Computed values

At the SCAN level, CdGaSbS in R3m, #160 shows a computed band gap E_g of 0.31 eV.
According to DFT-r2SCAN, TaNi₃S₄ in P4̄3m, #215 has a ΔE_f of -0.64 eV per atom.
According to r2SCAN+SOC, electrons in LaAgO2 in R-3m has a largest ratio of power factor to scattering time at 300 K with a thermopower of at least 100 μV/K in magnitude of 10 ×10¹⁰ W/(m K² s).
According to r2SCAN+rVV10, TiMoTe₂S₂ in R3̄m, #166 has a ρ of 5.71 g/cm^3, an energy relative to competing phases of 31 meV atom⁻¹, a cohesive energy E_c of 4.58 eV per atom and a density of states at the Fermi energy of 0.11 per eV per atom.